Task: estimate the DFT (PBEsol) result for V2Co (Fmmm, no. 69).
Answer: conventional cell volume (12 atoms) 141.9 Å³ and volume per atom 11.82 Å³

Task: estimate the TM result for rock-salt SnTe (Fm-3m).
Answer: unit-cell volume (Z = 4) 247.8 Å³ and volume per atom 30.98 Å³

Task: estimate the r2SCAN meta-GGA result for WMo2SiN2 (P4mm, no. 99).
Answer: volume of the unit cell (Z = 1) 70.79 Å³ and volume per atom 11.80 Å³

Task: estimate the PET-MAD-S 1.6 (machine-learned potential) result for W2Ti2GeSi7 (P4mm, no. 99).
Answer: unit cell volume 165.4 Å³ and number of formula units Z 1